Na2ZnSiTe4 in P4/nbm; HSEsol; conventional cell volume (16 atoms) 439.2 Å³; volume per atom 27.45 Å³
NaFe<sub>2</sub>AsO<sub>12</sub>S<sub>2</sub> in P-1; r2SCAN+rVV10; conventional cell volume 455.4 Å³; number of formula units Z 2
zinc-blende BeS in F-43m; PBEsol; conventional cell volume 113.4 Å³; number of formula units Z 4; volume per atom 14.17 Å³
AlAgO<sub>2</sub> in I-42d; LDA; conventional cell volume 193.8 Å³; number of atoms in the cell 16
Cu<sub>2</sub>SrO<sub>2</sub> in I4<sub>1</sub>/amd; PBEsol; conventional cell volume 285.8 Å³; number of formula units Z 4
EuMg2NbN4 in Fmm2; r2SCAN; conventional cell volume (Z = 4) 428.8 Å³
NaKInGaF6 in F-43m; r2SCAN; conventional cell volume 573.7 Å³; number of atoms in the cell 40; volume per atom 14.34 Å³
Rb2LiMoCl6 in R-3m; r2SCAN+U+rVV10; conventional cell volume (hexagonal axes, 60 atoms) 1514 Å³; volume per atom 25.23 Å³
AlIn3Ga2Sb6 in P1; PET-OMAD-S (machine-learned potential); conventional cell volume 378.0 Å³; number of formula units Z 1
fcc Al; WC; conventional cell volume (4 atoms) 64.45 Å³; volume per atom 16.11 Å³
TaNaN<sub>2</sub> in R-3m; r2SCAN; conventional cell volume (hexagonal axes) 142.7 Å³; number of atoms in the cell 12; volume per atom 11.89 Å³
Sn<sub>2</sub>Te<sub>3</sub> in C2/m; LDA; conventional cell volume (Z = 2) 304.9 Å³; volume per atom 30.49 Å³
Hg<sub>3</sub>Mg<sub>8</sub>PbS<sub>12</sub> in P1; r2SCANh; conventional cell volume 579.1 Å³; number of atoms in the cell 24; volume per atom 24.13 Å³
Pt<sub>5</sub>NiV<sub>2</sub> in Pbam; r2SCAN; conventional cell volume 228.2 Å³; number of formula units Z 2
CuCoRhTa in F-43m; AM05; conventional cell volume 208.6 Å³; number of atoms in the cell 16; volume per atom 13.04 Å³
PdCr7N16 in P-6m2; r2SCAN; conventional cell volume (24 atoms) 206.4 Å³; volume per atom 8.600 Å³
NiPd<sub>2</sub>PtSi<sub>4</sub> in Pm; PET-OMat-S (machine-learned potential); conventional cell volume (Z = 1) 115.4 Å³
Pt<sub>2</sub>LaCaP<sub>2</sub> in P-3m1; r2SCAN; conventional cell volume 123.1 Å³; number of formula units Z 1
Ca2Au3InGa4 in P-4m2; r2SCAN; conventional cell volume 207.7 Å³; number of formula units Z 1; volume per atom 20.77 Å³
Ru<sub>2</sub>AlB<sub>2</sub> in P4/mbm; r2SCAN+SOC; conventional cell volume (Z = 2) 102.2 Å³
KNaBa7Al12O24Te in R3m; r2SCAN; conventional cell volume (hexagonal axes, Z = 3) 2640 Å³; volume per atom 19.13 Å³
SrLi<sub>2</sub>SiS<sub>4</sub> in I-42m; r2SCAN; conventional cell volume (Z = 2) 327.7 Å³; volume per atom 20.48 Å³
FeSbO<sub>4</sub> in I4<sub>1</sub>md; r2SCANh; conventional cell volume (Z = 4) 262.3 Å³
Rb<sub>2</sub>GeClBr<sub>3</sub> in Immm; PET-OMAD-S (machine-learned potential); conventional cell volume (14 atoms) 477.5 Å³
Sr<sub>3</sub>CaS<sub>4</sub> in Cmmm; PBEsol; conventional cell volume 408.6 Å³; number of atoms in the cell 16
AuAgS in P2<sub>1</sub>/m; HSE06+D3; conventional cell volume 135.4 Å³; number of formula units Z 2
RhGeO<sub>4</sub> in Cmmm; r2SCAN; conventional cell volume (Z = 2) 119.4 Å³
Al<sub>6</sub>S<sub>7</sub> in P2<sub>1</sub>/m; PBEsol; conventional cell volume 462.3 Å³; number of atoms in the cell 26; volume per atom 17.78 Å³
Co<sub>2</sub>KTe<sub>2</sub> in Cmmm; r2SCAN+rVV10; conventional cell volume (20 atoms) 491.6 Å³
SnGeS<sub>2</sub> in Cm; vdW-DF-cx; conventional cell volume (8 atoms) 178.4 Å³
Ga<sub>2</sub>In<sub>2</sub>Se<sub>3</sub>Te in Pm; PET-OMAD-S+D3(BJ) (machine-learned potential); conventional cell volume 420.7 Å³; number of atoms in the cell 16
FeZr<sub>2</sub> in I4/mmm; PBEsol; conventional cell volume 105.1 Å³; number of atoms in the cell 6